DFT results

| Crystal | Space group | Functional | Result |
|---|---|---|---|
| InCdMgCuSe₄ | I-4 | r2SCAN+rVV10 | unit cell volume 410.6 Å³; number of atoms in the cell 16 |
| GaN | - | PET-OMAD-S+D3(BJ) (machine-learned potential) | unit cell volume (Z = 2) 44.75 Å³; volume per atom 11.19 Å³ |
| CsBaGaCl6 | P312 | MACE-MPA-0+D3(BJ) (machine-learned potential) | unit cell volume 331.0 Å³; number of formula units Z 1 |
| Cu₂AgO₄ | P2/m | MACE-MPA-0 (machine-learned potential) | unit cell volume 89.26 Å³; number of formula units Z 1; volume per atom 12.75 Å³ |
| FeZnSn8 | C222 | GGA-PBE | unit cell volume 489.7 Å³; number of formula units Z 2 |
| Cu₃YSb₃ | P4/nmm | r2SCAN+rVV10 | unit cell volume 1389 Å³; number of atoms in the cell 70 |
| NbSe4 | P4/mcc | r²SCAN | unit cell volume (10 atoms) 228.2 Å³; volume per atom 22.82 Å³ |
| SiP | Pnnm | GGA-PBEsol | unit cell volume 160.3 Å³; number of atoms in the cell 8; volume per atom 20.04 Å³ |